At the DFT (r2SCAN) level, amorphous (SiO2)0.953(P2O5)0.047 (remark: a learned potential made the glass) shows a static relative permittivity of 3.861. At the DFT (r2SCAN) level, thortveitite-type Sc2Ge2O7 [C2/m] shows a frequency of the most intense IR-active phonon of 705 cm^-1, an integrated molar absorption coefficient of the strongest IR band of 1880 km/mol, a total infrared absorption intensity of 9589 km/mol and a highest LO frequency of the IR-active modes of 1078 cm^-1. According to DFT (r2SCAN), WC-type HfS has a partial DOS of Hf 5d states at E_F per eV and Hf atom of 0.11 and a partial DOS of S 3p states at E_F per eV and S atom of 0.002. According to DFT (r2SCAN), Ba3Ge4Si2 [C2/m] has a bulk elastic modulus of 44 GPa. According to HSE06 with spin–orbit coupling, holes in SrZnCl4 [I41/a] has a thermoelectric power at 600 K and a carrier density of 1e+18 cm⁻³ of 773 uV/K, a thermoelectric power at 600 K and a carrier density of 1e+19 cm⁻³ of 574 uV/K, a thermoelectric power at 600 K and a carrier density of 1e+20 cm⁻³ of 377 uV/K and a thermoelectric power at 600 K and a carrier density of 1e+21 cm⁻³ of 184 uV/K. At the PBEsol on HSE06 bands with spin–orbit coupling level, holes in Mg2Si [Fm-3m] (remark: The mobility isn't shown to be converged with the carriers' mesh of wavevectors; The power factor isn't converged with the carriers' mesh of wavevectors) shows a band-edge effective density of states at room temperature of 4.2 ×10¹⁹ per cm³, a modelled thermopower at room temperature for a carrier density of 1 × 10¹⁸ cm⁻³ of 510 uV/K, a PF_max (model, 300 K) of 52 μW/(cm K²), an electronic part of the relative permittivity (ε_el) of 14.0, a static dielectric constant ε_0 of 21.8 and a phonon cutoff energy of 43 meV. At the PET-OMAD-S (machine-learned potential) level, AlCl6Cs2Li [Fm-3m] shows a volume per atom of 24.8 Å^3/atom. According to DFT (r2SCAN), CrInMnS4 [Imma] has an average Bader volume per Mn atom of 14.6 Å3, an average Bader volume per In atom of 14.6 Å3, an average Bader volume per Cr atom of 10.0 Å3 and an average Bader volume per S atom of 25.6 Å3. According to DFT (r2SCAN), MgNi4Sc5 [P4/mmm] has an interband part of Im ε(ω) at a photon energy of 3 eV of 11 and an interband part of Im ε(ω) at a photon energy of 5 eV of 9.0. According to PET-MAD-S 1.6 (machine-learned potential), RhSc2Zn [P4/mmm] has a bulk elastic modulus of 98 GPa. According to HSE06 with spin–orbit coupling, GaAs0.8125P0.0625Sb0.125/Ge on GaAs(110) (remark: this method failed a lab check: barrier for electrons) has a ΔE_c (Ge relative to GaAs0.8125P0.0625Sb0.125) of -0.026 eV. According to r2SCAN+rVV10 shifted to the HSE06 gap, CsNaWS4 [P21/m] has a long-wavelength refractive index of 2.23, an electronic part of the relative permittivity (ε_el) of 4.97, a real part of the complex refractive index at 589 nm of 2.42, a Δn (long-wavelength limit) of 0.017, a birefringence at 589 nm of 0.047 and a reciprocal dispersive power of 7.1. According to r2SCAN+U, Mg2NiO8Ta2(100) surface [C2/c] (terminated by half a plane of Ni over O) has a calculated E_g,surf of 2.81 eV. At the r2SCAN with spin–orbit coupling level, n-type carriers in B3Ca5FO9 [Cm] shows a (PF/τ)_max (300 K) of 3.2 ×10¹⁰ W/(m K² s), a (PF/τ)_max (600 K) of 8.5 ×10¹⁰ W/(m K² s) and a (PF/τ)_max (900 K) of 14 ×10¹⁰ W/(m K² s). At the DFT (r2SCAN) level, CoHfTa [Fmmm] shows a Fermi-level DOS including spin-orbit effects of 0.74 per eV per atom and an atomisation energy per atom including spin-orbit effects of 6.24 eV per atom. According to DFT (r2SCAN), BaMg2Ga4 [Immm] has a stiffness coefficient c11 of 107 GPa, a stiffness coefficient c12 of 12.0 GPa, a stiffness coefficient c13 of 26.0 GPa, a stiffness coefficient c22 of 82.0 GPa, a stiffness coefficient c23 of 25.7 GPa and a stiffness coefficient c33 of 102 GPa. According to r2SCAN+rVV10, Pnnm PtGe2(010) on Pc Ag2ZnSiS4(010) (remark: this method failed a lab check: work of separation) has an interface separation energy of 0.87 J/m². At the EV93 level, Li2PbS3 [Imm2] (remark: doubtful) shows a hole eff. mass (directional harmonic avg.) of 1.028 mₑ. At the DFT (r2SCAN) level, SrLa2Rh4As4 [Pmmm] shows a plasma energy of 2.57 eV, a root-mean-square Fermi velocity of 3.46 ×10⁵ m/s, a product of resistivity and mean free path of 28.5 ×10⁻¹⁶ Ω m², a lowest plasma frequency ω_p of 1.82 eV, an ω_p,max of 3.28 eV and a product of bulk resistivity and mean free path (ρ_0λ) along the optimal axis of 19.3 ×10⁻¹⁶ Ω m². At the DFT (r2SCAN) level, GaN (0001) contacted by LaS shows a γ_int of 1.38 J/m². At the vdW-DF3-opt2 level, Ge3Sc5 [P63/mcm] shows an E_f of -0.89 eV per atom. At the DFT (PBEsol) level, As2CsMg2Rb [P4mm] shows a hole eff. mass (directional harmonic avg.) of 0.602 mₑ, a shear modulus (VRH average) of 16.03 GPa, a Hill-averaged Young's modulus of 38.81 GPa, an elastic constant C11 of 61.52 GPa and an elastic constant C12 of 7.69 GPa. According to HSE06 with r2SCAN's spin-orbit shift, the Bi2Te3/PbI2 vdW heterojunction has a calculated band gap of PbI2 of 2.54 eV. At the hybrid DFT (HSE06) level, KPbPtBr6 [P1] shows a calculated band gap E_g of 1.49 eV.